{"compound": "amorphous Nb0.8Sn0.2O1.75N0.44 on 4H-SiC", "method": "r2SCAN with hybrid band edges", "remark": "a learned potential made the glass; this method failed a lab check: barrier for electrons", "conduction band offset (Nb0.8Sn0.2O1.75N0.44 relative to 4H-SiC) [eV]": -0.712}
{"compound": "Ca2FePbO6", "space_group": "P21/c", "system": "Na at the Ca position (NaCa), on 1 of 8 sublattice sites", "method": "r²SCAN", "remark": "not the ground state", "calculated E_gap (HOMO-LUMO) [eV]": 0.334}
{"compound": "VFe2Ni3", "space_group": "P4/mmm", "system": "(001) in-plane biaxial strain of +0.8%", "method": "GGA-PBEsol", "lattice parameter along the a axis [Å]": 2.493, "lattice constant c [Å]": 10.67, "ρ_calc [g/cm^3]": 8.484, "average nearest-neighbor distance ⟨dNN⟩ [Å]": 2.486, "minimum first-shell coordination distance d_min of Ni [Å]": 2.482, "maximum distance from Ni to its first-shell neighbors [Å]": 2.541}
{"compound": "modified spinel Co2SiO4", "system": "neutral O-site vacancy (VO)", "method": "r²SCAN", "change in net magnetic moment per vacancy [μ_B]": 0.00}